DFT results

- rhombohedral LaGaO<sub>3</sub>: r2SCAN, harmonic high-to-low edge ratio of the lowest-lying vibrational band gap at the r2SCAN level (1 if no gap opens) 1, phonon zero-point energy computed with the r2SCAN functional 58.2 meV atom⁻¹, phonon entropy at 298 K calculated with r2SCAN 110.0 J/(mol K), constant-volume heat capacity at 298 K (r2SCAN, harmonic approximation) 100.5 J/(mol K)
- ZnSnF<sub>6</sub> (space group No. 148): r2SCAN, harmonic high-to-low edge ratio of the lowest-lying vibrational band gap at the r2SCAN level (1 if no gap opens) 1.3, phonon zero-point energy computed with the r2SCAN functional 52.1 meV atom⁻¹, phonon entropy at 298 K calculated with r2SCAN 198.4 J/(mol K)
- PdPt2Cl6 (space group C2/m): r2SCAN+rVV10, harmonic high-to-low edge ratio of the lowest-lying vibrational band gap at the r2SCAN level (1 if no gap opens) 1.34, phonon zero-point energy computed with the r2SCAN functional 36.6 meV atom⁻¹, phonon entropy at 298 K calculated with r2SCAN 297.9 J/(mol K)
- Hf17Pd17Sn16H4 (space group I-4), element: Sn: r2SCAN, harmonic high-to-low edge ratio of the lowest-lying vibrational band gap at the r2SCAN level (1 if no gap opens) 1.14, phonon zero-point energy computed with the r2SCAN functional 35.7 meV atom⁻¹, phonon entropy at 298 K calculated with r2SCAN 1890 J/(mol K), r2SCAN Sn-projected mean phonon frequency ⟨ω⟩ 144 1/cm, Sn-sublattice mean force constant at the r2SCAN level 159 N/m
- Rb<sub>4</sub>(N<sub>3</sub>)<sub>3</sub>I (space group No. 204): r2SCAN+rVV10, harmonic high-to-low edge ratio of the lowest-lying vibrational band gap at the r2SCAN level (1 if no gap opens) 1.11, phonon zero-point energy computed with the r2SCAN functional 77.9 meV atom⁻¹, phonon entropy at 298 K calculated with r2SCAN 456 J/(mol K)
- NbAu2 (space group P6/mmm), element: Au: r2SCAN, harmonic high-to-low edge ratio of the lowest-lying vibrational band gap at the r2SCAN level (1 if no gap opens) 1, phonon zero-point energy computed with the r2SCAN functional 23.6 meV atom⁻¹, phonon entropy at 298 K calculated with r2SCAN 118.8 J/(mol K), r2SCAN Au-projected mean phonon frequency ⟨ω⟩ 119 1/cm, Au-sublattice mean force constant at the r2SCAN level 189 N/m
- CsNaTe (space group No. 129), element: Na: r2SCAN+rVV10, harmonic high-to-low edge ratio of the lowest-lying vibrational band gap at the r2SCAN level (1 if no gap opens) 1.34, phonon zero-point energy computed with the r2SCAN functional 17.1 meV atom⁻¹, phonon entropy at 298 K calculated with r2SCAN 148.2 J/(mol K), r2SCAN Na-projected mean phonon frequency ⟨ω⟩ 151 1/cm, Na-sublattice mean force constant at the r2SCAN level 32 N/m, single-axis r.m.s. atomic displacement √⟨u²⟩ of Na at T = 0 K (r2SCAN meta-GGA) 0.0737 Å
- ThSi2-type YSi<sub>2</sub> (space group No. 141): r2SCAN+rVV10, harmonic high-to-low edge ratio of the lowest-lying vibrational band gap at the r2SCAN level (1 if no gap opens) 1, phonon zero-point energy computed with the r2SCAN functional 40.8 meV atom⁻¹, phonon entropy at 298 K calculated with r2SCAN 84.9 J/(mol K)
- LuTaO<sub>4</sub> (space group No. 52): r2SCAN, harmonic high-to-low edge ratio of the lowest-lying vibrational band gap at the r2SCAN level (1 if no gap opens) 1, phonon zero-point energy computed with the r2SCAN functional 67.6 meV atom⁻¹, phonon entropy at 298 K calculated with r2SCAN 121.2 J/(mol K)